First-principles data

crystal, symmetry, theory, remark, result
RbCu3S2, C2/m, HSE06 + spin-orbit coupling, -, intrinsic Seebeck coefficient at 900 K with DOS scattering -832 μV/K
cadmium selenide (CdSe), R3m, r²SCAN + spin-orbit coupling, "The undoped crystal's own electrons and holes change the coefficient by 10 μV/K or more up to 10¹⁸ per cm³ at 900 K, and the second set's often at heavier doping and lower temperature too. Those values hang on the gap, and on giving electrons and holes the same relaxation time. r2SCAN usually makes a gap too narrow. HSE06 gives these bands a gap of 1.44 eV", intrinsic Seebeck coefficient at 600 K with DOS scattering -830 μV/K; intrinsic Seebeck coefficient at 900 K with DOS scattering -547 μV/K
ordered SnSe0.5S0.5, Pmn21, r²SCAN + spin-orbit coupling, "The undoped crystal's own electrons and holes change the coefficient by 10 μV/K or more up to 10¹⁸ per cm³ at 900 K, and the second set's often at heavier doping and lower temperature too. Those values hang on the gap, and on giving electrons and holes the same relaxation time. r2SCAN usually makes a gap too narrow. HSE06 gives these bands a gap of 1.01 eV", intrinsic Seebeck coefficient at 600 K with DOS scattering -550 μV/K; intrinsic Seebeck coefficient at 900 K with DOS scattering -341 μV/K
yttrium scandium nitride (YSc5N6), C2/m, HSE06 + spin-orbit coupling, -, intrinsic Seebeck coefficient at 600 K with DOS scattering -411 μV/K; intrinsic Seebeck coefficient at 900 K with DOS scattering -305 μV/K
tantalum sulfide (TaS4), C2/c, r²SCAN + spin-orbit coupling, "The undoped crystal's own electrons and holes change the coefficient by 10 μV/K or more up to 10¹⁸ per cm³ at 600 K and up to 10¹⁹ at 900 K, and the second set's often at heavier doping and lower temperature too. Those values hang on the gap, and on giving electrons and holes the same relaxation time. r2SCAN usually makes a gap too narrow. HSE06 gives these bands a gap of 1.29 eV", intrinsic Seebeck coefficient at 600 K with DOS scattering -260 μV/K; intrinsic Seebeck coefficient at 900 K with DOS scattering -83 μV/K
AgZnInSe3, Cm, r²SCAN + spin-orbit coupling, "The undoped crystal's own electrons and holes change the coefficient by 10 μV/K or more up to 10¹⁹ per cm³ at 600 K and up to 10¹⁹ at 900 K, and the second set's often at heavier doping and lower temperature too. Those values, of which some even have their sign reversed, hang on the gap, and on giving electrons and holes the same relaxation time. r2SCAN usually makes a gap too narrow. HSE06 gives these bands a gap of 0.93 eV", intrinsic Seebeck coefficient at room temperature with DOS scattering -614 μV/K; intrinsic Seebeck coefficient at 600 K with DOS scattering -290 μV/K; intrinsic Seebeck coefficient at 900 K with DOS scattering -190 μV/K
O1-nickel dioxide, P-3m1, r²SCAN+U + spin-orbit coupling, "The undoped crystal's own electrons and holes change the coefficient by 10 μV/K or more up to 10¹⁸ per cm³ at 900 K, and the second set's often at heavier doping and lower temperature too. Those values hang on the gap, and on giving electrons and holes the same relaxation time. HSE06 gives these bands a gap of 2.48 eV", intrinsic Seebeck coefficient at 900 K with DOS scattering -691 μV/K
ordered RuAs1.5P0.5, Pm, r²SCAN + spin-orbit coupling, "The undoped crystal's own electrons and holes change the coefficient by 10 μV/K or more up to 10¹⁸ per cm³ at 600 K and up to 10²⁰ at 900 K, and the second set's often at heavier doping and lower temperature too. Those values hang on the gap, and on giving electrons and holes the same relaxation time. r2SCAN usually makes a gap too narrow. HSE06 gives these bands a gap of 0.84 eV", intrinsic Seebeck coefficient at room temperature with DOS scattering 651 μV/K; intrinsic Seebeck coefficient at 600 K with DOS scattering 228 μV/K; intrinsic Seebeck coefficient at 900 K with DOS scattering 45 μV/K